Calculated properties

Mn2Te3 (space group P2_1/m) by r²SCAN → convex hull distance ΔE_hull 38 meV per atom, cohesive energy E_c 3.10 eV per atom, total density of states (TDOS) at E_F 0.42 per eV per atom, γ_band 4.90 mJ/(mol K²), mass density 6.12 g/cm^3, E_form (SOC) -0.446 eV per atom
Y3Pt (space group Cmcm) by r²SCAN → convex hull distance ΔE_hull 37 meV per atom, cohesive energy E_c 5.23 eV per atom, total density of states (TDOS) at E_F 1.02 per eV per atom, γ_band 9.68 mJ/(mol K²), mass density 6.84 g/cm^3, E_form (SOC) -0.713 eV per atom
Sc6CuAl5 (space group Cmmm) by r²SCAN → convex hull distance ΔE_hull 23 meV per atom, cohesive energy E_c 4.27 eV per atom, total density of states (TDOS) at E_F 0.51 per eV per atom, γ_band 14.3 mJ/(mol K²), mass density 3.42 g/cm^3
Mg2Pd3Au4 (space group C2/m) by r²SCAN → convex hull distance ΔE_hull 64 meV per atom, cohesive energy E_c 3.70 eV per atom, total density of states (TDOS) at E_F 0.30 per eV per atom, γ_band 6.48 mJ/(mol K²), mass density 13.04 g/cm^3, E_form (SOC) -0.440 eV per atom
ZrIr7 (space group Fm-3m) by r²SCAN → convex hull distance ΔE_hull 13 meV per atom, cohesive energy E_c 7.33 eV per atom, total density of states (TDOS) at E_F 0.60 per eV per atom, γ_band 11.36 mJ/(mol K²), mass density 20.14 g/cm^3, E_form (SOC) -0.378 eV per atom
LaScB12 (space group P4/mmm) by r²SCAN → convex hull distance ΔE_hull 79 meV per atom, cohesive energy E_c 6.31 eV per atom, total density of states (TDOS) at E_F 0.14 per eV per atom, γ_band 4.8 mJ/(mol K²), mass density 3.76 g/cm^3
Sr2Au3Bi (space group Fmmm) by r²SCAN → convex hull distance ΔE_hull 34 meV per atom, cohesive energy E_c 3.48 eV per atom, total density of states (TDOS) at E_F 0.30 per eV per atom, γ_band 4.26 mJ/(mol K²), mass density 9.72 g/cm^3, E_form (SOC) -0.772 eV per atom
Zr3Co2AuAl3 (space group P-62m) by r²SCAN → convex hull distance ΔE_hull 25 meV per atom, cohesive energy E_c 5.09 eV per atom, total density of states (TDOS) at E_F 0.21 per eV per atom, γ_band 4.41 mJ/(mol K²), mass density 7.33 g/cm^3, E_form (SOC) -0.575 eV per atom
Sr4InGe3 (space group Pmm2) by r²SCAN → convex hull distance ΔE_hull 3 meV per atom, cohesive energy E_c 3.34 eV per atom, total density of states (TDOS) at E_F 0.23 per eV per atom, γ_band 4.32 mJ/(mol K²), mass density 4.62 g/cm^3
Nb2CuGa (space group P4/mmm) by r²SCAN → convex hull distance ΔE_hull 106 meV per atom, cohesive energy E_c 5.08 eV per atom, total density of states (TDOS) at E_F 0.46 per eV per atom, γ_band 4.32 mJ/(mol K²), mass density 8.51 g/cm^3
Ba2PdAgAl6 (space group R-3m) by r²SCAN → convex hull distance ΔE_hull 38 meV per atom, cohesive energy E_c 3.66 eV per atom, total density of states (TDOS) at E_F 0.23 per eV per atom, γ_band 5.3 mJ/(mol K²), mass density 4.58 g/cm^3
Mg3Au4Al2 (space group C2/m) by r²SCAN → convex hull distance ΔE_hull 70 meV per atom, cohesive energy E_c 3.39 eV per atom, total density of states (TDOS) at E_F 0.27 per eV per atom, γ_band 5.67 mJ/(mol K²), mass density 9.47 g/cm^3, E_form (SOC) -0.518 eV per atom
Ti2Pt9Sn (space group P4/mmm) by r²SCAN → convex hull distance ΔE_hull 0.0 meV per atom, cohesive energy E_c 6.07 eV per atom, total density of states (TDOS) at E_F 0.27 per eV per atom, γ_band 7.6 mJ/(mol K²), mass density 17.6 g/cm^3, E_form (SOC) -0.726 eV per atom
CaCuO2 (space group Cmmm) by r²SCAN → convex hull distance ΔE_hull 102 meV per atom, cohesive energy E_c 4.82 eV per atom, total density of states (TDOS) at E_F 0.11 per eV per atom, γ_band 1.08 mJ/(mol K²), mass density 4.69 g/cm^3
MgCuIn3 (space group P2_1/c) by r²SCAN → convex hull distance ΔE_hull 62 meV per atom, cohesive energy E_c 2.60 eV per atom, total density of states (TDOS) at E_F 0.30 per eV per atom, γ_band 3.55 mJ/(mol K²), mass density 6.85 g/cm^3
Ra2NiPaO6 (space group Fm-3m) by r2SCAN+U → convex hull distance ΔE_hull 7 meV per atom, total density of states (TDOS) at E_F 0.19 per eV per atom, γ_band 4.5 mJ/(mol K²), mass density 9.22 g/cm^3, E_form (SOC) -2.897 eV per atom
Ba3YSn2O9 (space group P-3m1) by r²SCAN → convex hull distance ΔE_hull 37 meV per atom, cohesive energy E_c 5.48 eV per atom, total density of states (TDOS) at E_F 0.39 per eV per atom, γ_band 14.0 mJ/(mol K²), mass density 6.47 g/cm^3, E_form (SOC) -2.655 eV per atom
LaSnOSe2 (space group P4/nmm) by r2SCAN+rVV10 → convex hull distance ΔE_hull 36 meV per atom, cohesive energy E_c 5.11 eV per atom, total density of states (TDOS) at E_F 0.16 per eV per atom, γ_band 1.95 mJ/(mol K²), mass density 6.07 g/cm^3, E_form (SOC) -1.921 eV per atom
Pd4PtBi2 (space group C2/m) by r²SCAN → convex hull distance ΔE_hull 56 meV per atom, cohesive energy E_c 3.99 eV per atom, total density of states (TDOS) at E_F 0.39 per eV per atom, γ_band 6.44 mJ/(mol K²), mass density 13.06 g/cm^3, E_form (SOC) -0.112 eV per atom
CaY2Ag2 (space group P4/mbm) by r²SCAN → convex hull distance ΔE_hull 55 meV per atom, cohesive energy E_c 3.42 eV per atom, total density of states (TDOS) at E_F 1.07 per eV per atom, γ_band 12.60 mJ/(mol K²), mass density 5.34 g/cm^3
SrLaTe2 (space group R-3m) by r2SCAN+rVV10 → convex hull distance ΔE_hull 41 meV per atom, cohesive energy E_c 4.70 eV per atom, total density of states (TDOS) at E_F 0.49 per eV per atom, γ_band 4.68 mJ/(mol K²), mass density 5.71 g/cm^3, E_form (SOC) -1.893 eV per atom
WCr3Ir4 (space group I4/mmm) by r²SCAN → convex hull distance ΔE_hull 14 meV per atom, cohesive energy E_c 6.11 eV per atom, total density of states (TDOS) at E_F 0.71 per eV per atom, γ_band 13.36 mJ/(mol K²), mass density 16.44 g/cm^3, E_form (SOC) -0.244 eV per atom
Zr2TiZn5 (space group I4/mmm) by r²SCAN → convex hull distance ΔE_hull 97 meV per atom, cohesive energy E_c 3.18 eV per atom, total density of states (TDOS) at E_F 0.36 per eV per atom, γ_band 6.72 mJ/(mol K²), mass density 7.10 g/cm^3
Ag5In2O6 (space group P-31m) by r²SCAN → convex hull distance ΔE_hull 26 meV per atom, cohesive energy E_c 3.58 eV per atom, total density of states (TDOS) at E_F 0.45 per eV per atom, γ_band 13.9 mJ/(mol K²), mass density 7.82 g/cm^3